First-principles data

Calculations on Na1 Pd10 Y1 in P6/mmm with DFT (PBE) yield a volume of the unit cell of 219.6 Å³, a number of atoms in the cell of 12 and a volume per atom of 18.30 Å³.
With rev-vdW-DF2, we obtain for C1 Ge4 Si3 in Pm a volume of the unit cell (Z = 1) of 154.3 Å³ and a volume per atom of 19.29 Å³.
With hybrid DFT (HSE06), we obtain for Li2TiO3 in Cmc21 a volume of the unit cell (Z = 4) of 265.7 Å³.
Calculations on Cr1 Mo1 Ru1 Zr1 in P4mm with MACE-MPA-0 (machine-learned potential) yield a volume of the unit cell of 62.34 Å³ and a number of formula units Z of 1.
Calculations on Hf2 S2 Se4 Sn1 in P3m1 with rVV10 yield a volume of the unit cell of 226.1 Å³ and a number of atoms in the cell of 9.
Calculations on Ag2 Ba1 Se4 Sn1 in I222 with DFT (PBE) yield a volume of the unit cell (Z = 2) of 472.3 Å³.
With vdW-DF2, we obtain for Se1 Te2 Zn3 in Immm a volume of the unit cell of 309.1 Å³, a number of atoms in the cell of 12 and a volume per atom of 25.76 Å³.
With DFT (r2SCAN), we obtain for In1 Pd3 in R-3m a volume of the unit cell (hexagonal axes, Z = 3) of 191.8 Å³.
With BLYP, we obtain for Ba2 In1 Te5 Y1 in Cmc2_1 a volume of the unit cell (Z = 4) of 1457 Å³.
Calculations on Ca1 F6 Sn1 in Fm-3m with SevenNet-0 (machine-learned potential) yield a volume of the unit cell (Z = 4) of 619.6 Å³.
Calculations on O24 Sr8 Ti7 Zr1 in I4mm with DFT (r2SCAN) yield a volume of the unit cell of 980.8 Å³ and a number of formula units Z of 2.
With r2SCAN+rVV10, we obtain for As1 C1 Th2 in R-3m a volume of the unit cell (hexagonal axes) of 274.9 Å³, a number of atoms in the cell of 12 and a volume per atom of 22.91 Å³.
Calculations on Ca3SeTe2 in Immm with DFT (PBEsol) yield a volume of the unit cell of 350.0 Å³ and a number of formula units Z of 2.
Calculations on O8 Ti3 Zr1 in Cm with PET-OMAD-S+D3(BJ) (machine-learned potential) yield a volume of the unit cell of 284.3 Å³ and a number of formula units Z of 2.
With PBE0, we obtain for K1 P3 Si2 in C2/c a volume of the unit cell (96 atoms) of 2176 Å³.
Calculations on Al2 Li2 O5 V1 in P-1 with r2SCAN+U yield a volume of the unit cell (20 atoms) of 169.2 Å³ and a volume per atom of 8.460 Å³.
With DFT (PBE), we obtain for Sb2AlAs3 in I-4m2 a volume of the unit cell (12 atoms) of 352.4 Å³.
With DFT (PBEsol), we obtain for Cu2 Ga6 Ti3 Zn1 in C2/m a volume of the unit cell (24 atoms) of 341.0 Å³ and a volume per atom of 14.21 Å³.
Calculations on Hf1 Ru3 in Pm-3m with DFT-LDA yield a volume of the unit cell (Z = 1) of 58.12 Å³.
Calculations on Cl6 In1 K2 Mn1 in P-1 with r2SCAN+U+rVV10 yield a volume of the unit cell (Z = 2) of 544.6 Å³.
Calculations on O9 Sn1 Sr3 Ti2 in P-3m1 with MACE-MPA-0 (machine-learned potential) yield a volume of the unit cell of 191.1 Å³, a number of atoms in the cell of 15 and a volume per atom of 12.74 Å³.
Calculations on Fe2 H6 Hf1 Th1 in R-3m with DFT (r2SCAN) yield a volume of the unit cell (hexagonal axes, 30 atoms) of 272.4 Å³.
Calculations on M-GdTaO4 with MACE-MPA-0 (machine-learned potential) yield a volume of the unit cell (24 atoms) of 311.2 Å³.
With DFT (PBE), we obtain for O9 Re1 W2 in Cmmm a volume of the unit cell (24 atoms) of 334.8 Å³.
Calculations on Au1 Br1 I3 Sc1 in P1 with optB88-vdW yield a volume of the unit cell (Z = 1) of 237.1 Å³.
Calculations on Ba4 Ni1 in Pm-3m with hybrid DFT (HSE06) yield a volume of the unit cell of 259.8 Å³ and a number of atoms in the cell of 5.
With DFT (PBEsol), we obtain for As4 Cd2 Ge1 Sn1 in I-42m a volume of the unit cell of 423.3 Å³ and a number of atoms in the cell of 16.
Calculations on CdHg6Se5Te2 in R3m with DFT (r2SCAN) yield a volume of the unit cell (hexagonal axes) of 1308 Å³ and a number of formula units Z of 3.
With DFT-LDA, we obtain for Bi1 Sc3 Se6 in Pm a volume of the unit cell (10 atoms) of 239.1 Å³.
Calculations on TaW2Mo3N6 in P3m1 with DFT (PBE) yield a volume of the unit cell (Z = 1) of 144.7 Å³ and a volume per atom of 12.05 Å³.
Calculations on Fe5 Ni7 in C2/m with DFT (r2SCAN) yield a volume of the unit cell of 266.4 Å³ and a number of atoms in the cell of 24.
With MACE-MPA-0 (machine-learned potential), we obtain for As1 Ga6 P2 Sb3 in P31m a volume of the unit cell (Z = 1) of 310.6 Å³ and a volume per atom of 25.88 Å³.